Simulation summary

tetragonal HfTiNi2Ge2 in #115
functional: Meep, on r2SCAN with the gap of HSE06
WGP ER (λ = 365 nm): 46.7 dB
transmission of the wire grid at 365 nm: 61 %

IrTe3 in P21/c
functional: Meep, on r2SCAN+rVV10 with the gap of HSE06
WGP ER (λ = 365 nm): 39.0 dB
transmission of the wire grid at 365 nm: 63 %

Sc5SbTe4 in I4/m
functional: Meep, on r2SCAN+rVV10
WGP ER (λ = 365 nm): 18.1 dB
transmission of the wire grid at 365 nm: 70 %

tetragonal PbPr2O2 in #139
functional: Meep, on r2SCAN
WGP ER (λ = 365 nm): 20.4 dB
transmission of the wire grid at 365 nm: 69 %

tetragonal TlCu2Se2 in #139
functional: Meep, on r2SCAN+rVV10
WGP ER (λ = 365 nm): 28.2 dB
transmission of the wire grid at 365 nm: 66 %

cubic TiOS in #198
functional: Meep, on r2SCAN+U with the gap of HSE06
WGP ER (λ = 365 nm): 21.1 dB
transmission of the wire grid at 365 nm: 64 %

hexagonal Ti2GeN in #194
functional: Meep, on r2SCAN
WGP ER (λ = 365 nm): 27.0 dB
transmission of the wire grid at 365 nm: 65 %